Calculated properties

Task: estimate the r2SCAN result for rhombohedral FePd₃Sb₈ (R3̄, no. 148).
Answer: DOS at the Fermi level 0.28 per eV per atom

Task: estimate the r2SCAN result for tetragonal Bi₂IrZr₄ (I4/mcm, no. 140).
Answer: DOS at the Fermi level 0.41 per eV per atom

Q: What does r2SCAN+rVV10 give for tetragonal La₂SeSn (I4₁/amd, no. 141)?
A: The DOS at the Fermi level is 0.22 per eV per atom.

Q: What does r2SCAN give for trigonal Cu₂Mg₆Rh (P3̄m1, no. 164)?
A: The DOS at the Fermi level is 0.36 per eV per atom.

Q: What does r2SCAN give for orthorhombic Ir₂Ti₃V (Pmmm, no. 47)?
A: The DOS at the Fermi level is 0.63 per eV per atom.

Q: What does r2SCAN give for C15 Co₂Ta?
A: The DOS at the Fermi level is 0.68 per eV per atom.

Task: estimate the r2SCAN result for CrNiRuGa (F-43m).
Answer: DOS at the Fermi level 0.46 per eV per atom

Q: What does r2SCAN give for orthorhombic Al₃Nb₁₂Pt (Pmmm, no. 47)?
A: The DOS at the Fermi level is 1.11 per eV per atom.

Q: What does r2SCAN give for tetragonal GeSeY (P4/nmm, no. 129)?
A: The DOS at the Fermi level is 0.30 per eV per atom.

Q: What does r2SCAN give for tetragonal Er₂Mn₃Si₅ (P4/mnc, no. 128)?
A: The DOS at the Fermi level is 0.41 per eV per atom.

Q: What does r2SCAN give for monoclinic CLa₆Pt₃ (P2₁/c, no. 14)?
A: The DOS at the Fermi level is 0.85 per eV per atom.

Task: estimate the r2SCAN result for monoclinic Au₈CaGa₂ (C2/m, no. 12).
Answer: DOS at the Fermi level 0.25 per eV per atom

Q: What does r2SCAN give for α-Bi₂Rh?
A: The DOS at the Fermi level is 0.17 per eV per atom.

Q: What does r2SCAN give for Nb4C2PS (P-6m2)?
A: The DOS at the Fermi level is 0.37 per eV per atom.

Q: What does r2SCAN give for Sc6PtAu5 (Immm)?
A: The DOS at the Fermi level is 0.58 per eV per atom.

Q: What does r2SCAN give for monoclinic Ag₂Ba₃Si₂ (C2/m, no. 12)?
A: The DOS at the Fermi level is 0.67 per eV per atom.